Computed values

[DFT-PBEsol] Mo₄W₂Nb in I4mm: cell volume V = 220.2 Å³, number of formula units Z = 2
[MACE-MPA-0 (machine-learned potential)] V₂HfO₆ in P3̄m1: unit cell volume (Z = 1) = 88.66 Å³, volume per atom = 9.851 Å³
[DFT-r2SCAN] zinc-blende CdTe in F-43m: volume of the conventional unit cell = 279.6 Å³, number of formula units Z = 4
[rigid-ion Morse (force field)] Li8ZrO6 in R-3: volume of the unit cell (hexagonal axes) = 411.4 Å³, number of formula units Z = 3, volume per atom = 9.142 Å³
[DFT (LDA)] In6GaSb7 in R3: conventional cell volume (hexagonal axes, Z = 3) = 1377 Å³, volume per atom = 32.79 Å³
[DFT-PBEsol] AlGaSbAs in I2₁2₁2₁: unit-cell volume = 411.2 Å³, number of formula units Z = 4
[MACE-MPA-0 (machine-learned potential)] NbMo2Cu in P4/mmm: volume of the unit cell = 61.17 Å³, number of atoms in the cell = 4, volume per atom = 15.29 Å³
[r²SCAN+rVV10] Na3Sr3GaP4 in P63mc: volume of the conventional unit cell = 555.1 Å³, number of atoms in the cell = 22, volume per atom = 25.23 Å³
[GAM] ZrReSn2S8 in C2/m: cell volume = 578.9 Å³, number of atoms in the cell = 24
[SevenNet-l3i5 (machine-learned potential)] Cu3Au-type Pt₃V: volume of the conventional unit cell (Z = 1) = 60.50 Å³, volume per atom = 15.13 Å³
[DFT-r2SCAN] NbRu3Al2 in P-3m1: unit-cell volume = 84.84 Å³, number of atoms in the cell = 6, volume per atom = 14.14 Å³
[DFT-PBEsol] Zn₄CoMn in P4/mmm: unit cell volume = 75.34 Å³, number of atoms in the cell = 6, volume per atom = 12.56 Å³
[DFT-r2SCAN] C15 Ni₂La in Fd3̄m: conventional cell volume = 390.7 Å³, number of atoms in the cell = 24, volume per atom = 16.28 Å³
[PET-OMat-S (machine-learned potential)] MnLiAs in P4/nmm: volume of the conventional unit cell (Z = 2) = 94.03 Å³
[MS2] tetragonal Na3PS4 in P-421c: unit cell volume (16 atoms) = 338.1 Å³
[r²SCAN+D3(BJ)] hexagonal GaS: unit cell volume = 171.9 Å³, number of atoms in the cell = 8
[rVV10] SbSBr in Pnma: volume of the conventional unit cell (Z = 4) = 331.2 Å³
[r²SCAN+D3(BJ)] VSn3SSe7 in Pm: volume of the unit cell (Z = 1) = 297.7 Å³, volume per atom = 24.80 Å³
[PET-OMAD-S (machine-learned potential)] Cu₄Hf₃As₂ in P6̄2m: volume of the conventional unit cell (Z = 1) = 135.9 Å³
[DFT-r2SCAN] Al₂MgSe₄ in I4̄2m: unit-cell volume (Z = 2) = 353.1 Å³
[DFT (LDA)] ordered GeTe₀.₅S₀.₅ in P4/mmm: unit-cell volume = 88.99 Å³, number of atoms in the cell = 4
[DFT-r2SCAN] OsRe₄TiN₂ in P3̄m1: volume of the unit cell (Z = 1) = 96.64 Å³, volume per atom = 12.08 Å³
[SevenNet-l3i5+D3(BJ) (machine-learned potential)] Sr₂NaO₆I in R3̄: unit cell volume (hexagonal axes, 30 atoms) = 410.3 Å³
[DFT-PBE] Re₃S₄Cl in P1̄: volume of the unit cell = 377.8 Å³, number of atoms in the cell = 16